First-principles data

Pb(NH3)2Br2 (space group C2/m) / r2SCAN+rVV10 / field gradient Vzz (Br): -11.4 ×10²¹ V/m² / field gradient's asymmetry (Br): 0.07 / quadrupole coupling size (Br): 85.1 MHz / highest NQR line (Br): 42.6 MHz
NaTlPuCl6 (space group P-31c) / r2SCAN+U / field gradient Vzz (Na): 0.167 ×10²¹ V/m² / field gradient's asymmetry (Na): 0.59 / quadrupole coupling size (Na): 0.420 MHz / highest NQR line (Na): 0.222 MHz / field gradient Vzz (Tl): -0.96 ×10²¹ V/m² / field gradient's asymmetry (Tl): 0.74
LiAcVN3 (space group Cmcm) / r²SCAN / field gradient Vzz (Li): 0.15 ×10²¹ V/m² / field gradient's asymmetry (Li): 0.76 / quadrupole coupling size (Li): 0.145 MHz / highest NQR line (Li): 0.079 MHz / field gradient Vzz (Ac): 28.6 ×10²¹ V/m² / field gradient's asymmetry (Ac): 0.21
SrAu4Zn2Al (space group R-3m) / r²SCAN / field gradient Vzz (Sr): -0.64 ×10²¹ V/m² / field gradient's asymmetry (Sr): 0.00 / quadrupole coupling size (Sr): 4.75 MHz / highest NQR line (Sr): 0.791 MHz / field gradient Vzz (Zn): 4.07 ×10²¹ V/m² / field gradient's asymmetry (Zn): 0.00
BaBiBS4 (space group C2/m) / r²SCAN / field gradient Vzz (Ba): 1.96 ×10²¹ V/m² / field gradient's asymmetry (Ba): 0.22 / quadrupole coupling size (Ba): 11.2 MHz / highest NQR line (Ba): 5.64 MHz / field gradient Vzz (Bi): -52.3 ×10²¹ V/m² / field gradient's asymmetry (Bi): 0.53
BiNiB3O7 (space group Aem2) / r2SCAN+U / field gradient Vzz (Bi): -45.0 ×10²¹ V/m² / field gradient's asymmetry (Bi): 0.17 / quadrupole coupling size (Bi): 459 MHz / highest NQR line (Bi): 76.4 MHz / field gradient Vzz (Ni): -5.10 ×10²¹ V/m² / field gradient's asymmetry (Ni): 0.06
ScRhPtCu (space group Pmmm) / r²SCAN / field gradient Vzz (Sc): -0.99 ×10²¹ V/m² / field gradient's asymmetry (Sc): 0.30 / quadrupole coupling size (Sc): 5.25 MHz / highest NQR line (Sc): 1.11 MHz / field gradient Vzz (Rh): -7.48 ×10²¹ V/m² / field gradient's asymmetry (Rh): 0.01
Nb4AuC2Sb (space group P-6m2) / r²SCAN / field gradient Vzz (Sb): -17.2 ×10²¹ V/m² / field gradient's asymmetry (Sb): 0.00 / quadrupole coupling size (Sb): 226 MHz / highest NQR line (Sb): 67.9 MHz
Sr(N3)F (space group P2_1/m) / r²SCAN / field gradient Vzz (Sr): 6.90 ×10²¹ V/m² / field gradient's asymmetry (Sr): 0.42 / quadrupole coupling size (Sr): 50.9 MHz / highest NQR line (Sr): 8.37 MHz / field gradient Vzz (F): -0.70 ×10²¹ V/m² / field gradient's asymmetry (F): 0.13
RbSrNbO4 (space group P2_1/m) / r²SCAN / field gradient Vzz (Rb): -4.97 ×10²¹ V/m² / field gradient's asymmetry (Rb): 0.23 / quadrupole coupling size (Rb): 16.0 MHz / highest NQR line (Rb): 8.09 MHz / field gradient Vzz (Sr): 2.75 ×10²¹ V/m² / field gradient's asymmetry (Sr): 0.80
CaPdAsO6 (space group P312) / r²SCAN / field gradient Vzz (Ca): -2.34 ×10²¹ V/m² / field gradient's asymmetry (Ca): 0.00 / quadrupole coupling size (Ca): 2.30 MHz / highest NQR line (Ca): 0.494 MHz / field gradient Vzz (As): 2.24 ×10²¹ V/m² / field gradient's asymmetry (As): 0.00
Ba2AlSnS5 (space group Cmc21) / r2SCAN+rVV10 / field gradient Vzz (Al): -1.34 ×10²¹ V/m² / field gradient's asymmetry (Al): 0.69 / quadrupole coupling size (Al): 4.76 MHz / highest NQR line (Al): 1.33 MHz / field gradient Vzz (Sn): -7.31 ×10²¹ V/m² / field gradient's asymmetry (Sn): 0.35
Sc2Rh3Si5 (space group C2/c) / r²SCAN / field gradient Vzz (Sc): -1.14 ×10²¹ V/m² / field gradient's asymmetry (Sc): 0.28 / quadrupole coupling size (Sc): 6.05 MHz / highest NQR line (Sc): 1.29 MHz
BaCaCuAl (space group R3m) / r2SCAN+rVV10 / field gradient Vzz (Ba): -8.51 ×10²¹ V/m² / field gradient's asymmetry (Ba): 0.00 / quadrupole coupling size (Ba): 48.5 MHz / highest NQR line (Ba): 24.3 MHz / field gradient Vzz (Cu): 3.82 ×10²¹ V/m²
K2BaMgSb2 (space group Pmc2_1) / r2SCAN+rVV10 / field gradient Vzz (Ba): 6.10 ×10²¹ V/m² / field gradient's asymmetry (Ba): 0.16 / quadrupole coupling size (Ba): 34.8 MHz / highest NQR line (Ba): 17.5 MHz / field gradient Vzz (Mg): -0.78 ×10²¹ V/m² / field gradient's asymmetry (Mg): 0.42
Ba2CaCuCr2F14 (space group C2/c) / r2SCAN+U / field gradient Vzz (Ba): 5.20 ×10²¹ V/m² / field gradient's asymmetry (Ba): 0.30 / quadrupole coupling size (Ba): 29.7 MHz / highest NQR line (Ba): 15.1 MHz / field gradient Vzz (Ca): 2.57 ×10²¹ V/m² / field gradient's asymmetry (Ca): 0.75
Zr5SnGe2 (space group I4/mcm) / r²SCAN / field gradient Vzz (Sn): 2.91 ×10²¹ V/m² / field gradient's asymmetry (Sn): 0.00 / field gradient Vzz (Ge): 8.15 ×10²¹ V/m² / field gradient's asymmetry (Ge): 0.57 / quadrupole coupling size (Ge): 38.6 MHz / highest NQR line (Ge): 6.26 MHz
SrCaPd4In2 (space group P-6m2) / r²SCAN / field gradient Vzz (Sr): -6.90 ×10²¹ V/m² / field gradient's asymmetry (Sr): 0.00 / quadrupole coupling size (Sr): 50.9 MHz / highest NQR line (Sr): 8.49 MHz / field gradient Vzz (Ca): -2.48 ×10²¹ V/m² / field gradient's asymmetry (Ca): 0.00
CsLi2SbS4 (space group I-42m) / r2SCAN+rVV10 / field gradient Vzz (S): 19.3 ×10²¹ V/m² / field gradient's asymmetry (S): 0.29 / quadrupole coupling size (S): 32.4 MHz / highest NQR line (S): 16.4 MHz
La3UO6Cl3 (space group P63/m) / r²SCAN / field gradient Vzz (O): 1.12 ×10²¹ V/m² / field gradient's asymmetry (O): 0.04 / quadrupole coupling size (O): 0.694 MHz / highest NQR line (O): 0.208 MHz / field gradient Vzz (Cl): -2.20 ×10²¹ V/m² / field gradient's asymmetry (Cl): 0.68
Rb3VTe3Se (space group R3m) / r2SCAN+rVV10 / field gradient Vzz (Rb): -5.03 ×10²¹ V/m² / field gradient's asymmetry (Rb): 0.26 / quadrupole coupling size (Rb): 16.2 MHz / highest NQR line (Rb): 8.20 MHz / field gradient Vzz (V): -0.42 ×10²¹ V/m² / field gradient's asymmetry (V): 0.00
Ge2Te3 (space group R-3m) / r2SCAN+rVV10 / field gradient Vzz (Ge): 1.30 ×10²¹ V/m² / field gradient's asymmetry (Ge): 0.00 / quadrupole coupling size (Ge): 6.15 MHz / highest NQR line (Ge): 1.03 MHz
C10H9CuN2O8 (space group P-1) / r2SCAN+rVV10 / field gradient Vzz (Cu): 10.2 ×10²¹ V/m² / field gradient's asymmetry (Cu): 0.96 / quadrupole coupling size (Cu): 54.3 MHz / highest NQR line (Cu): 31.1 MHz
MgAu5Bi (space group P4/mmm) / r²SCAN / field gradient Vzz (Mg): -0.07 ×10²¹ V/m² / field gradient's asymmetry (Mg): 0.00 / quadrupole coupling size (Mg): 0.332 MHz / highest NQR line (Mg): 0.100 MHz / field gradient Vzz (Bi): 12.1 ×10²¹ V/m² / field gradient's asymmetry (Bi): 0.00
CsSrHgI5 (space group C2/c) / r2SCAN+rVV10 / field gradient Vzz (Cs): 5.33 ×10²¹ V/m² / field gradient's asymmetry (Cs): 0.13 / quadrupole coupling size (Cs): 0.442 MHz / highest NQR line (Cs): 0.095 MHz / field gradient Vzz (Sr): -4.98 ×10²¹ V/m² / field gradient's asymmetry (Sr): 0.18
K2ZnPo2 (space group Ibam) / r2SCAN+rVV10 / field gradient Vzz (K): 0.76 ×10²¹ V/m² / field gradient's asymmetry (K): 0.82 / quadrupole coupling size (K): 1.11 MHz / highest NQR line (K): 0.616 MHz / field gradient Vzz (Zn): 0.45 ×10²¹ V/m² / field gradient's asymmetry (Zn): 0.39
Sc12Fe6Sn (space group Im-3) / r²SCAN / field gradient Vzz (Sn): 0.00 ×10²¹ V/m²
Ti7Pd (space group I4/mmm) / r²SCAN / field gradient Vzz (Pd): 0.62 ×10²¹ V/m² / field gradient's asymmetry (Pd): 0.00 / quadrupole coupling size (Pd): 9.82 MHz / highest NQR line (Pd): 2.95 MHz
Y4SnSb2 (space group I-42d) / r2SCAN+rVV10 / field gradient Vzz (Y): 1.21 ×10²¹ V/m² / field gradient's asymmetry (Y): 0.32 / field gradient Vzz (Sn): 5.86 ×10²¹ V/m² / field gradient's asymmetry (Sn): 0.00 / field gradient Vzz (Sb): 8.50 ×10²¹ V/m² / field gradient's asymmetry (Sb): 0.10
Hf2Ni2Pt (space group P4/mbm) / r²SCAN / field gradient Vzz (Hf): 6.39 ×10²¹ V/m² / quadrupole coupling size (Hf): 520 MHz / highest NQR line (Hf): 103 MHz / field gradient Vzz (Ni): 9.13 ×10²¹ V/m² / field gradient's asymmetry (Ni): 0.13
Na3Ca2TaSe6 (space group C2/m) / r2SCAN+rVV10 / field gradient Vzz (Ca): 0.28 ×10²¹ V/m² / field gradient's asymmetry (Ca): 0.15 / quadrupole coupling size (Ca): 0.277 MHz / highest NQR line (Ca): 0.059 MHz / field gradient Vzz (Ta): -5.11 ×10²¹ V/m² / field gradient's asymmetry (Ta): 0.43
Sn4SbSe7 (space group Cm) / r2SCAN+rVV10 / field gradient Vzz (Sb): -6.57 ×10²¹ V/m² / field gradient's asymmetry (Sb): 0.18 / quadrupole coupling size (Sb): 86.2 MHz / highest NQR line (Sb): 25.7 MHz